Calculated properties

[r²SCAN+rVV10] ScAl(OH)6 [R-3]: total spin moment per formula unit = 0.00 μB
[r²SCAN+U] K4CaCu2O4 [P41212]: net moment = 0.00 μB per formula unit
[HSE06+D3(BJ)] IrSeSO8 [Cm] (remark: another spin order may be lower): magnetic moment = 1.00 μB/formula unit
[r2SCAN] HfZr2 [P6/mmm]: magnetic moment = 0.00 μB per formula unit
[BEEF-vdW] Li3Cu2O4 [C2/m] (remark: other calculations of this phase find no net moment): net magnetic moment per formula unit = 1.00 μB
[r²SCAN+U] Gd2MgCoO6 [R-3]: net magnetic moment = 0.00 μB/formula unit
[r²SCAN+rVV10] CrBrCl [Pmn21]: magnetic moment = 0.00 μB per formula unit
[r²SCAN+SOC] Tb2O2S [P-3m1] (remark: other calculations of this phase find no net moment): magnetic moment = 11.93 μB/formula unit
[r2SCAN] Co3Pd5 [P4/mmm]: total magnetic moment = 7.82 μB/formula unit
[r²SCAN+U+rVV10] Rb2MnGeCl6 [Fm-3m]: net magnetic moment = 0.00 μB/formula unit
[r2SCAN] TiPo [P63/mmc]: net magnetic moment per formula unit = 0.00 μB
[r2SCAN] Mg2CdS3 [C2/m]: total spin moment = 0.00 μB/formula unit
[r²SCAN+rVV10] AsPO5 [P212121]: magnetic moment = 0.00 μB/formula unit
[rev-vdW-DF2] WMoSe3S [P3m1]: total magnetic moment per formula unit = 0.00 μB
[r2SCAN] Sr2CuFeO3S [P4/nmm]: magnetic moment per formula unit = 0.00 μB
[HSE06] VInSbF6 [P3]: magnetic moment = 3.00 μB/formula unit
[r²SCAN+U] LiV2O2F3 [Cc]: magnetic moment per formula unit = 0.00 μB
[HSE06] TiSiCSn [P3m1] (remark: another spin order may be lower): total spin moment = 1.34 μB per formula unit
[BLYP] rock-salt CrN [Fm-3m] (remark: in its own antiferromagnetic order): total magnetic moment = 0.00 μB per formula unit
[r²SCAN+rVV10] C8H2Mn2O6 [R-3]: total magnetic moment = 0.00 μB/formula unit
[r²SCANh] Ca23PdSn4O32 [Cmmm] (remark: the magnetic order is undecided): total magnetic moment per formula unit = 2.00 μB
[r2SCAN] Na2Os4O7(SeO3)4 [P-1]: total spin moment per formula unit = 0.00 μB
[r2SCAN] tetragonal KN3 [I4/mcm]: magnetic moment = 0.00 μB/formula unit
[r2SCAN] LaPaO4 [P4/mmm]: net magnetic moment = 0.00 μB/formula unit
[r2SCAN] HoTaO3 [Ima2] (remark: 4f moments left out): total magnetic moment = 0.00 μB/formula unit
[r2SCAN] BaAu2Ga2 [I4/mmm]: net magnetic moment per formula unit = 0.00 μB
[PBEsol] NaMgBO3 [C2/c]: net moment = 0.00 μB/formula unit
[r2SCAN] Th2SnO5 [P4/nmm]: net magnetic moment per formula unit = 0.00 μB
[r2SCAN] Zr4FeZn3 [Im-3m]: net magnetic moment = 0.00 μB per formula unit
[r2SCAN] Ba16NiGe16Si15 [R3]: net magnetic moment per formula unit = 0.00 μB
[PBEsol] Zr2Zn3Al [R-3m] (remark: the magnetic order is undecided): magnetic moment = 0.62 μB/formula unit
[HISS] Sm2Rh6BC [Fm-3m] (remark: another spin order may be lower): net moment = 9.30 μB/formula unit